Calculated properties

We ran r2SCAN on the Ag2ZnSiTe4(110) surface [I-42m] and found that its adsorption energy of intact H2 (r²SCAN) is -0.07 eV.